Computed values

| crystal | symmetry | system | method | remark | result | measured |
|---|---|---|---|---|---|---|
| Cr5Re | P2/m | - | r2SCAN | doubtful | density of states within about 0.4 eV of the Fermi level 0.554 states/eV per atom; spin polarisation near the Fermi level 27.04 %; highest zone-centre vibration of the computed cell 314.2 cm⁻¹; largest spin moment on one atom 2.373 μB | - |
| Y2O6Se | I41/acd | - | r2SCAN | - | percent change of axes for 1 percent of volume (a) 0.36; percent change of axes for 1 percent of volume (c) 0.28 | - |
| CeNaSe4 | P4/nbm | - | r2SCAN+rVV10 shifted to the HSE06 gap | - | refractive index at long wavelengths 2.62; electronic permittivity 6.85; refractive index at 589 nm 3.31; birefringence at long wavelengths 0.538; birefringence at 589 nm 1.088; onset of direct absorption at 1 per μm 2.12 eV | - |
| Te2O5 | P21 | oxygen-site vacancy (VO), 2a site (0.17, 0.58, 0.79), in equilibrium with the host's decomposition products | r2SCAN with HSE06 band edges | further charges may be stable | formation energy with Fermi level at valence band top (charge +2) -0.89 eV; formation energy with Fermi level at valence band top (charge +1) 0.57 eV; formation energy with Fermi level at valence band top (charge 0) 1.75 eV; formation energy with Fermi level at valence band top (charge -1) 4.16 eV; formation energy with Fermi level at valence band top (charge -2) 7.31 eV | - |
| BS | P-3m1 | - | G0W0+BSE | - | binding energy of the lowest direct exciton 0.325 eV; energy of the lowest bright exciton 4.530 eV; refractive index at 589 nm with excitons 2.505 | - |
| Al11O15N | P1 | carbon replacing nitrogen (CN) | r2SCAN with HSE06 band edges | - | unpaired electrons (charge +3) 0.00; unpaired electrons (charge +2) 1; unpaired electrons (charge +1) 0.00; unpaired electrons (charge 0) 1; unpaired electrons (charge -1) 0.00 | - |
| Al2GaHf(213) surface | I4/mmm | - | r2SCAN | - | work function 4.04 eV | - |
| Al2InSc8 | Immm | - | r2SCAN | - | mean Bader charge (Sc) 1.02 e; mean Bader charge (In) -2.68 e; mean Bader charge (Al) -2.73 e | - |
| LaPd2Sn2 | C2/m | - | r2SCAN | - | mean Bader charge (La) 1.61 e; mean Bader charge (Pd) -0.81 e; mean Bader charge (Sn) 0.00 e | - |
| GaCuFrF6 | Imma | - | HSE06 | - | calculated band gap 4.53 eV | - |
| ordered Cd0.8Zn0.2Se | R3m | nitrogen replacing selenium (NSe), Wyckoff 3a (0, 0, 0.65), at the chemical potential limit that most favors the defect | r2SCAN+rVV10 with HSE06 band edges | further charges may be stable | formation energy with Fermi level at valence band top (charge -1) 3.52 eV | - |
| LiMnO2 | Pmmn | - | r2SCAN+U | - | density 4.23 g/cm³; energy above competing phases 10 meV/atom | density = 4.2 g/cm³ (orthorhombic) |